DFT results

| crystal | symmetry | system | lab value | functional | remark | result |
|---|---|---|---|---|---|---|
| RbCsMgBr2Cl2 | I4mm | - | - | vdW-DF2 | - | harmonic average of the effective mass of holes over crystal directions 1.998 m0; ΔH_mix relative to RbCsMgCl₄ (I4mm) and RbCsMgBr₄ (I4mm) -25.89 meV atom⁻¹ |
| zinc oxide (ZnO) | P3m1, No. 156 | - | ZnO (wurtzite, P63mc): hole mass 0.59 m_e (single value) | mBJ | - | harmonic average of the effective mass of holes over crystal directions 1.050 m0; median photon energy of the optical transitions 11.23 eV |
| Fr₂HfF₆ | P3̄m1, No. 164 | - | - | DFT (PBEsol) | doubtful | harmonic average of the effective mass of holes over crystal directions 4.665 m0 |
| Cs4AuCl3 | Pm-3m | - | - | DFT (PBEsol) | - | harmonic average of the effective mass of holes over crystal directions 0.474 m0; polycrystalline shear modulus in the Voigt-Reuss-Hill approximation 6.32 GPa; polycrystalline Young's modulus (Hill) 16.41 GPa; elastic constant C11 32.19 GPa; elastic constant C12 4.20 GPa; elastic constant C44 3.47 GPa |
| Mg₄SeO₃ | Pm3̄m, No. 221 | - | - | DFT (PBEsol) | - | harmonic average of the effective mass of holes over crystal directions 0.618 m0; polycrystalline shear modulus in the Voigt-Reuss-Hill approximation 78.53 GPa; polycrystalline Young's modulus (Hill) 190.2 GPa; highest Γ-point phonon frequency of the simulation cell 559.4 cm-1; median photon energy of the optical transitions 7.866 eV; Poisson's ratio (Voigt–Reuss–Hill average) 0.211 |
| MgZn4STe4 | I-4m2 | - | - | DFT (PBEsol) | - | harmonic average of the effective mass of holes over crystal directions 0.243 m0 |
| Sn₃O₂I₂ | C2/m, No. 12 | - | - | rVV10 | - | harmonic average of the effective mass of holes over crystal directions 0.395 m0 |
| ordered Ge₀.₄Si₀.₆ | Imma, No. 74 | biaxially strained by +2% in the (010) plane | - | r2SCAN meta-GGA | - | harmonic average of the effective mass of holes over crystal directions 0.161 m0; strain energy 10.17 meV atom⁻¹; average in-plane stress (tensile positive) 3.854 GPa |
| ordered WS₁.₅Te₀.₅ | C2/m, No. 12 | isolated sheet, 1 layer thick | - | HSE06+D3(BJ) | doubtful | harmonic average of the effective mass of holes over crystal directions 0.435 m0 |
| K₂CsI₂Br | Immm, No. 71 | - | - | r2SCAN meta-GGA | - | harmonic average of the effective mass of holes over crystal directions 1.271 m0 |
| Cs₂PbSe₂O₈ | R3̄m, No. 166 | - | - | WC | - | harmonic average of the effective mass of holes over crystal directions 2.749 m0 |
| SrMg₃C₈ | Cm, No. 8 | - | - | DFT (PBEsol) | doubtful | harmonic average of the effective mass of holes over crystal directions 5.679 m0 |
| RbSnAs | P3m1, No. 156 | - | - | DFT (PBEsol) | - | harmonic average of the effective mass of holes over crystal directions 0.280 m0; polycrystalline shear modulus in the Voigt-Reuss-Hill approximation 15.05 GPa; polycrystalline Young's modulus (Hill) 38.10 GPa; elastic constant C11 56.71 GPa; elastic constant C12 15.94 GPa |
| Pb₅S₂SeTe₂ | I4mm, No. 107 | P = 1.5 GPa | - | DFT (PBEsol) | doubtful: the gap is so narrow that the bands may be inverted | harmonic average of the effective mass of holes over crystal directions 0.151 m0 |
| HfZr₂S₅Te | P1, No. 1 | biaxially strained by -1% in the (001) plane | - | r2SCAN+D3(BJ) | - | harmonic average of the effective mass of holes over crystal directions 0.376 m0; strain energy 2.325 meV atom⁻¹; average in-plane stress (tensile positive) -1.500 GPa |
| Ca2LaNbO6 | I4/m | - | - | DFT (PBEsol) | doubtful | harmonic average of the effective mass of holes over crystal directions 1.530 m0 |
| AuAl3As2Se2 | P-4m2 | - | - | v2-sregTM | - | harmonic average of the effective mass of holes over crystal directions 0.359 m0 |
| CSbO₃ | R3̄m, No. 166 | - | - | r2SCAN+D3(BJ) | doubtful | harmonic average of the effective mass of holes over crystal directions 0.992 m0 |
| Na2HgSnSe4 | I-42m | - | - | HLE16 | doubtful | harmonic average of the effective mass of holes over crystal directions 0.992 m0 |
| Ag₂GeS₃ | Cc, No. 9 | - | - | r2SCAN meta-GGA | - | harmonic average of the effective mass of holes over crystal directions 0.504 m0 |
| Sb₂S₂Te | R3̄m, No. 166 | - | - | TASK | - | harmonic average of the effective mass of holes over crystal directions 0.440 m0 |
| C4Cl3CoO4Ge | R3 | at 2 GPa | - | r2SCAN+D3(BJ) | doubtful | harmonic average of the effective mass of holes over crystal directions 6.673 m0 |
| AgCuGa₂S₂Te₂ | C2, No. 5 | - | - | optB88-vdW+U | - | harmonic average of the effective mass of holes over crystal directions 0.203 m0 |
| SrPbZn₂O₂S₂ | P3m1, No. 156 | - | - | r2SCAN+rVV10 | doubtful | harmonic average of the effective mass of holes over crystal directions 1.425 m0 |